Simulation summary

DyIrGe (Pnma, #62)
functional: DFT-r2SCAN
total DOS at the Fermi energy calculated with SOC: 0.32 per eV per atom

ordered K3AuI1.5Cl0.5 (C2/m, #12)
functional: r²SCAN+rVV10
average Bader volume per K atom: 22.3 Å^3
average Bader volume per Au atom: 52.1 Å^3
average Bader volume per I atom: 59.5 Å^3
average Bader volume per Cl atom: 42.3 Å^3

GaAlSb2 (P-4m2)
functional: mBEEF
volume per atom: 29.3 Å³ per atom

δ-titanium hydride, uniaxial strain ε = -1% along [110]
functional: DFT-PBEsol
remark: doubtful: the cells may differ in a second way, such as a distortion that only some of them made, so their differences needn't come from the stated change; without LO-TO splitting
highest Γ-point phonon frequency: 1338 cm^-1

La2Co4Cu5Ag (Pmmm, #47), double counting: fixed, bands: r2scan, kelvin: 600
functional: r²SCAN+DMFT at 600 K with a fixed double counting, paramagnetic
Eg (DMFT, paramagnetic): 0.0 eV

PtSnO4 (I4_1md, #109)
functional: DFT-r2SCAN
modulus of rigidity (G): 86 GPa
modulus of elasticity: 230 GPa

Na3LiP2O7 (C222_1, #20)
functional: DFT-r2SCAN
remark: signs depend on the cell's orientation
frequency-doubling coefficient d14: -0.10 pm/V

tetragonal double perovskite strontium zinc tungstate, (112) surface plane, 2 O termination above O, from the bulk band edges
functional: DFT-HSE06
conduction band minimum below the vacuum level: 2.81 eV

InGaP2(100) [zincblende (110)]/Cu2GeSe3(010) stack
functional: r²SCAN+rVV10
work of separation: 1.55 J/m2
smallest cross-interface atomic separation: 2.21 Å
interfacial dipole energy: -0.21 eV

ordered BaHf0.5Ti0.5O3 (P4mm, #99), V_O center, crystallographic site 1b, atomic coordinates (0.5, 0.5, 0.96)
functional: r²SCAN with HSE06 band edges
remark: further charges may be stable
full width at half maximum of the emission band at 300 K for hole capture at charge +1: 0.63 eV

Cs5PtSb2 (R-3m, #166)
functional: r²SCAN+rVV10
maximum ρλ over the transport axes: 136 ×10⁻¹⁶ Ω m²
transport spin polarization: -94 %

Ba2RhAg (R3m, #160)
functional: r²SCAN+rVV10
electronic density of states at the Fermi level N(EF): 0.27 per eV per atom

V2Pd8Al (C2/m, #12)
functional: DFT-r2SCAN
C11: 273 GPa
C12: 149 GPa
C13: 109 GPa
C22: 216 GPa
C23: 154 GPa
C33: 259 GPa

La2RuGa6 (Fm-3m)
functional: DFT-r2SCAN
ΔEf: -0.65 eV/atom

LiSrSb (Pnma, #62), (001) surface plane, Sr termination above Sb
functional: r²SCAN+rVV10
energy of the lowest unoccupied surface state below the CBM: 0.27 eV
directionally averaged tensile surface stress: 0.1 N/m

LiTl3F6 (Fm-3m, #225)
functional: DFT-r2SCAN
root-mean-square displacement of Li along one axis at 298 K: 0.150 Å
root-mean-square displacement of Tl along one axis at 298 K: 0.146 Å
root-mean-square displacement of F along one axis at 298 K: 0.165 Å

CdHgZn4S6 (P3m1, #156)
functional: DFT-PBEsol
ΔEf: -0.66 eV/atom

C-type vanadium(III) metaphosphate
functional: r²SCAN+U
V 3d PDOS per atom integrated over occupied states: 3.0
VBM-referenced center of mass of the occupied V 3d partial DOS: -2.26 eV
P 3p PDOS per atom integrated over occupied states: 1.0
VBM-referenced center of mass of the occupied P 3p partial DOS: -7.16 eV
O 2p PDOS per atom integrated over occupied states: 4.8
VBM-referenced center of mass of the occupied O 2p partial DOS: -4.71 eV

Li2BiNpSe4 (P2/m, #10)
functional: DFT-r2SCAN
energy above the convex hull: 12 meV atom⁻¹
cohesive energy: 3.77 eV/atom
volumetric mass density: 6.56 g/cm3
DFT+SOC formation energy: -1.212 eV/atom

SrCaAg (Cmcm, #63)
functional: DFT-r2SCAN
C11: 45.7 GPa
C12: 18.7 GPa
C13: 10.3 GPa
C22: 35.5 GPa
C23: 19.2 GPa
C33: 39.9 GPa

CaYNi2 (Amm2)
functional: DFT-r2SCAN
ΔEf: -0.20 eV/atom

Nb2VC2 (C2/m, #12), (010) surface plane, Nb2VC2 termination above Nb2VC2
functional: DFT-r2SCAN
workfunction: 4.14 eV

BaNi2(PO4)2 (R-3, #148), temperature: 300 K
functional: r²SCAN+U
median MFP of heat-carrying phonons: 19 nm
median phonon group velocity (heat-carrying modes): 2.8 km/s
median phonon scattering time for heat-carrying modes: 7.3 ps

CaTaIr2Al (I-4m2)
functional: PBEsol+SOC
ρ (I ∥ a) at 300 K: 47 uOhm cm
electrical resistivity along the c axis at 300 K: 33 uOhm cm